Calculated properties

crystal & symmetry & case & theory & third-order force as a percentage of the second-order force for classical thermal displacements & 4ph percentage of the scattering rate of heat-carrying modes & percentage of lattice thermal conductivity from wave-like tunnelling \\
\hline
Ba$_3$Mn$_2$V$_4$O$_{14}$F$_2$ & C2/m, monoclinic & T/K = 300 & r2SCAN+U & 15 & 13 & 20 \\
alpha-bismuth telluride & - & T/K = 300 & r2SCAN+rVV10 & 21 & 9 & 5 \\
gallium(III) telluride & Imm2, orthorhombic & T/K = 300 & r2SCAN+rVV10 & 19 & 14 & 1 \\
Mn$_2$AlCr$_3$Se$_8$ & R-3m, rhombohedral & T/K = 300 & r2SCAN & 18 & 5 & 2 \\
Ba$_2$MoO$_5$ & Pna2$_1$, orthorhombic & T/K = 600 & r2SCAN & 22 & 13 & 52 \\
Bi$_2$AlCrO$_6$ & R3, rhombohedral & T/K = 600 & r2SCAN+U & 19 & 21 & 33 \\
CoSF & P2/m, monoclinic & T/K = 300 & r2SCAN & 18 & 7 & 2 \\
Mn$_2$P$_2$S$_7$ & C2, monoclinic & T/K = 600 & r2SCAN & 24 & 26 & 19 \\
AgIn$_4$AlTe$_8$ & P-42m, tetragonal & T/K = 300 & r2SCAN+rVV10 & 21 & 19 & 5 \\
La3MnAlSe7 & P63 & at 300 K & r2SCAN+rVV10 & 18 & 7 & 16 \\
Sr2LuIrO6 & P21/c & at 600 K & r2SCAN & 21 & 13 & 25 \\
RbNdW2O8 & C2/c & at 300 K & r2SCAN & 15 & 7 & 11 \\